Simulation summary

According to CAM-B3LYP, Te4O9 (R-3) has a calculated largest gap near EF of 6.472 eV and a calculated E_gap (HOMO-LUMO) of 6.472 eV.

At the HSE06+D3 level, Br4 O1 Rb1 V1 (C2) (remark: doubtful: it relaxed to a cell whose proportions differ from the given one's by over 8%) shows a calculated largest gap near EF of 1.953 eV and a calculated E_gap (HOMO-LUMO) of 1.953 eV.

At the DD-r²SCANH level, the V_Al⁰ defect (site 1 of 5) in ordered AlAs₀.₄Sb₀.₆ (R3m) (periodic cell with 40 atoms) shows a calculated largest gap near EF of 0.807 eV and a calculated E_gap (HOMO-LUMO) of 0.000 eV.

At the PBE0 level, As5 Ga2 In4 P1 (Pmm2) shows a calculated largest gap near EF of 1.296 eV and a calculated E_gap (HOMO-LUMO) of 1.296 eV.

According to HISS, the V_O⁰ defect (site 4 of 6) in Fe1 La1 O6 Sn1 Sr1 (Pc) (periodic cell with 40 atoms) (remark: not the ground state) has a calculated largest gap near EF of 2.392 eV, a calculated E_gap (HOMO-LUMO) of 2.392 eV, a net magnetic moment of the simulation cell (spin only) of 20 μ_B and a highest spin moment of any atom of 4.210 μ_B.

According to HISS, Mo substituting for Nb in ZrNb3O6 (R-3) (1 in 12) has a calculated largest gap near EF of 2.167 eV, a calculated E_gap (HOMO-LUMO) of 2.167 eV, a net magnetic moment of the simulation cell (spin only) of 1 μ_B and a highest spin moment of any atom of 0.816 μ_B.

According to DFT (PBEsol), the Au_Sn defect in LiNbO3-type ZnSnO₃ (1 out of 8) has a calculated largest gap near EF of 1.231 eV and a calculated E_gap (HOMO-LUMO) of 0.000 eV. In experiments on undoped ZnSnO3 (R3c), the band gap is 3.4 eV.

According to DD-RSH-CAM+SOC, the Lu_Sc defect (site 1 of 2) in In3 N7 Sc4 (R3) (Lu doping level: 12.5%) has a calculated largest gap near EF of 3.292 eV and a calculated E_gap (HOMO-LUMO) of 3.292 eV.

At the HSE06 hybrid DFT level, N substituting for S in a sheet of Ga2SeS (1 in 8) shows a calculated largest gap near EF of 1.552 eV, a calculated E_gap (HOMO-LUMO) of 1.032 eV, a net magnetic moment of the simulation cell (spin only) of 1 μ_B and a highest spin moment of any atom of 0.487 μ_B.

According to HSE06@PBE, ordered Ga₀.₅Al₀.₅N (Cm) has a calculated largest gap near EF of 4.285 eV and a calculated E_gap (HOMO-LUMO) of 4.285 eV.

According to r2SCAN meta-GGA, RbHgBiBr6 (P312) has a calculated largest gap near EF of 2.986 eV and a calculated E_gap (HOMO-LUMO) of 2.986 eV.

At the r²SCAN0 level, Co1 F5 Mg1 (C2/c) (remark: not the ground state) shows a calculated largest gap near EF of 5.280 eV, a calculated E_gap (HOMO-LUMO) of 5.280 eV and a highest spin moment of any atom of 3.402 μ_B.

According to HSE06 hybrid DFT, the B_C defect in C2 Mg1 Na2 O6 (R3̄) (1 out of 8) has a calculated largest gap near EF of 4.953 eV, a calculated E_gap (HOMO-LUMO) of 1.637 eV, a net magnetic moment of the simulation cell (spin only) of 1 μ_B and a highest spin moment of any atom of 0.295 μ_B.

According to HSE06 hybrid DFT, the Na_Li defect in Li1 N1 Se1 Th1 (R3̄m) (1 out of 8) has a calculated largest gap near EF of 2.773 eV and a calculated E_gap (HOMO-LUMO) of 2.773 eV.

According to r²SCAN+D3(BJ)-ATM, Mg1 O6 Si2 Sn1 (C2/c) has a calculated largest gap near EF of 3.593 eV and a calculated E_gap (HOMO-LUMO) of 3.593 eV.

According to PBEsol+D3(BJ), Ga7 In1 S4 Se4 (Pm) has a calculated largest gap near EF of 1.060 eV and a calculated E_gap (HOMO-LUMO) of 1.060 eV.